DFT results

OsO4 [I-42m] | r2SCAN+rVV10 | E_above_hull: 6 meV per atom | E_coh: 5.01 eV/atom | mass per unit volume: 5.61 g/cm3 | formation energy per atom including spin-orbit coupling: -1.013 eV/atom; vs lab value: OsO4 (monoclinic, C2/c): density 5.1 g/cm³ (calculated from X-ray cell, X-ray diffraction); OsO4 (white): formation enthalpy -385.8 kJ/mol (298 K)
LiBa2Cu3O6 [Fmmm] | r2SCAN | effective mass of electrons: 1.60 mₑ
Rb2YbMgAs2 [P-4m2] | r2SCAN+rVV10 | conduction-band effective mass parallel to the ab plane: 0.47 mₑ | electron effective mass along the c axis: 0.59 mₑ
Ba3GaS4Br [Pnma] | r2SCAN+rVV10 | magnitude of e²qQ/h at the Br site: 32.9 MHz | position of the highest-frequency peak in the bromine NQR spectrum: 18.4 MHz
SrHfF6 [Fm-3m] | PBEsol | static dielectric constant κ: 5.1
Li2SiS3 [Cmc21] | r2SCAN | E_form: -1.21 eV/atom
Zr2CoNi [P21/m] | PET-OMAD-S (machine-learned potential) | mean atomic volume: 15.9 Å³ per atom
Ba4AsSe2I [P2/m] | HSE06 | mean bond length at the Ba site for 6-fold coordination: 3.390 angstrom
Co2Pd2Ni3 [Imm2], (100) surface plane, film thickness 5.1 Å | r2SCAN | computed electronic band gap: 0.00 eV
MgOsF6 [R-3] | r2SCAN | bulk modulus K: 28 GPa
C7H5AgN2 [P21/c] | HSE06 | computed minimum direct energy gap: 4.37 eV | computed band gap with SOC: 3.99 eV
YCu2Ga2 [P4/nmm] | r2SCAN | shortest Cu–Ga bond length: 2.37 angstrom | shortest Y–Ga bond length: 3.12 angstrom
BeO [P63/m] | r2SCAN | hole effective mass in the ab plane: 4.3 mₑ | hole effective mass along c: 4.5 mₑ
HfTe3O8 [Ia-3], Te 3d XPS peak, reference: NiTe2, in space group 164 | r2SCAN | binding energy with respect to the top of the valence band: 574.57 eV | core-level shift: 1.95 eV | initial-state contribution to the core-level shift: -0.17 eV | relaxation contribution to the binding energy shift: 2.12 eV
SrCaB5O9Cl·H2O [P1] | HSE06 | computed minimum direct energy gap: 7.32 eV
Zn3TeSe2 [Cc], electrons | HSE06 + SOC | maximum power factor divided by relaxation time at 300 K: 1.5 ×10¹⁰ W/(m K² s) | maximum power factor divided by relaxation time at 600 K: 3.9 ×10¹⁰ W/(m K² s) | maximum power factor divided by relaxation time at 900 K: 7.0 ×10¹⁰ W/(m K² s)